First-principles data

Crystal	Space group	Functional	Result
Ag₂MgLa	Amm2	DFT-r2SCAN	interband ε2 (3 eV) 7.7; interband ε2 (5 eV) 5.1
Zn₃Mo	P6₃/mmc	DFT-r2SCAN	interband ε2 (0.5 eV) 20; interband ε2 (0.75 eV) 26; interband ε2 (1 eV) 32; interband ε2 (1.25 eV) 24; interband ε2 (1.5 eV) 18; interband ε2 (2 eV) 20
ZnPd₆La	P4/mmm	DFT-r2SCAN	interband ε2 (3 eV) 17; interband ε2 (5 eV) 6.6
CaY3Te4	Cmmm	r²SCAN+rVV10	interband ε2 (3 eV) 2.2; interband ε2 (5 eV) 9.1